DFT results

1. AgH4MoNS4 (I-4): rVV10 ΔEf -0.4 eV/atom
2. hexagonal Sr3Ca2Sb3 (P63/mcm, No. 193): r²SCAN+rVV10 electronic density of states at the Fermi level N(EF) 0.016 per eV per atom
3. monoclinic KLaP2S6 (P21/c, No. 14), T = 300 K: r²SCAN frequency ω at which the normalized cumulative κL of 100 nm grains reaches 50% 37 cm⁻¹, frequency ω at which the normalized cumulative κL of 100 nm grains reaches 90% 74 cm⁻¹
4. monoclinic Mg(NH3)(H5BN)2 (P21/c, No. 14), (001) surface plane, top layer N (out of NH), then half a plane of H, H (out of NH) and HB: r²SCAN+rVV10 E − E_VBM of occupied surface states 2.03 eV, E_CBM − ESS (lowest unoccupied surface state) 0.23 eV, mean of the two principal surface stresses (tension positive) 0.1 N/m
5. hexagonal Zr6MnSb2 (P-62m, No. 189): r²SCAN mean Bader basin volume V_Bader of Zr 18.4 Å³, mean Bader basin volume V_Bader of Mn 23.7 Å³, mean Bader basin volume V_Bader of Sb 31.4 Å³
6. YSc12Zr5 (C2/m): r²SCAN electronic density of states at the Fermi level N(EF) 1.07 per eV per atom
7. cotunnite-type CaF2, Mg_{Ca} center: r²SCAN with HSE06 band edges (remark: further charges may be stable) luminescence band width at 300 K for capture of an electron by the defect with charge +1 1.04 eV
8. tetragonal SrBe2N2 (I4/mcm, No. 140): r²SCAN centroid of the Sr-projected phonon DOS 139 cm⁻¹, centroid of the Be-projected phonon DOS 689 cm⁻¹, centroid of the N-projected phonon DOS 515 cm⁻¹
9. ZnRuCl6 (C2/m): r²SCAN+rVV10 average electron effective mass 5.20 m_0
10. In(101) on top of In2O3(01−12) (corundum structure): r²SCAN+rVV10 film–substrate separation 2.25 angstrom
11. C12H10Cu3I3N6 (P-1): r²SCAN+rVV10 n(Cu 3d) per atom summed over filled states 9.8, Cu 3d-band center vs. VBM (occupied states) -1.25 eV, n(C 2p) per atom summed over filled states 2.4, C 2p-band center vs. VBM (occupied states) -6.30 eV, n(N 2p) per atom summed over filled states 3.2, N 2p-band center vs. VBM (occupied states) -6.25 eV
12. MgBe2S3 (Cc): r²SCAN Frohlich constant for electrons 0.772, polaron binding energy for electrons 52 meV, electron polaron mass 0.46 m_0, hole–LO-phonon Fröhlich coupling αh 1.27, polaron binding energy Ep (holes) 86 meV, mean polar LO phonon energy 67 meV
13. trigonal In2GaAsSb2 (P3m1, No. 156): MACE-MPA-0 (machine-learned potential) lowest zone-centre optic mode frequency (negative when imaginary) 23.62 cm⁻¹
14. trigonal AcAlV2O8 (P-3m1, No. 164): r²SCAN formation energy relative to the convex hull 11 meV per atom, cohesive energy (E_coh) 6.33 eV/atom, density 4.76 g/cm3, ΔHf (incl. SOC) -3.061 eV/atom
15. α-KMo2O2(PO4)(P2O7), (11-1) surface plane, top layer half a plane of K, then O, from the bulk band edges: r²SCAN+U surface ionization potential 5.7 eV
16. trigonal Ba2(BO3)I (P-3m1, No. 164): r²SCAN B–O nearest-neighbor distance 1.39 angstrom, Ba–O nearest-neighbor distance 2.59 angstrom, Ba–I nearest-neighbor distance 3.48 angstrom